First-principles data

Formula	Space group	Case	Functional	Result
AgCaMg4	Pmma	(101) surface, a half layer of Mg termination above Ca	r2SCAN	tensile surface stress averaged over directions 0.3 N/m
Cs2La2Se6Zr	C2/m	-	r²SCAN+rVV10	mean electron effective mass 0.87 m_e
PtSbTm	F-43m	at 600 K	r2SCAN	lattice thermal conductivity 3.4 W/(m K); isotopically pure lattice thermal conductivity 3.4 W/(m K); lattice thermal conductivity in 100 nm grains 2.6 W/(m K); lattice thermal diffusivity 1.9 mm²/s; isochoric heat capacity 1.79 MJ/(m³ K); heat capacity weighted anharmonic linewidth percent of frequency 1.7
yttrium zirconate	Fd-3m	+3.6% uniaxial strain along [001]	SevenNet-l3i5 (machine-learned potential)	volume 13.8 Å³/atom